First-principles data

Calculations on Zn substituting for Ga in GaAlB2As4 (Amm2) (1 in 4) with PET-OMat-S+D3(BJ) (machine-learned potential) yield a substitutional energy of 0.26 eV.
With PET-OMAD-S (machine-learned potential), we obtain for Ga substituting for Zn in MgLaZnIn (F-43m) (1 in 8) a substitutional energy of -0.30 eV.